Task: estimate the HSE06 result for hexagonal moly disilicide.
Answer: conventional cell volume 118.5 Å³ and number of formula units Z 3

Task: estimate the r2SCAN result for ordered PbSn0.5Ge0.5S2 (space group R3m).
Answer: conventional cell volume (hexagonal axes, 24 atoms) 594.5 Å³

Task: estimate the PET-OMAD-S (machine-learned potential) result for Al3 In1 P2 Sb2 (space group Cmm2).
Answer: conventional cell volume 410.0 Å³, number of formula units Z 2 and volume per atom 25.62 Å³

Q: What does r2SCAN give for Al1 Rh1 Ru1 Y2 (space group Imm2)?
A: The conventional cell volume (Z = 2) is 200.2 Å³.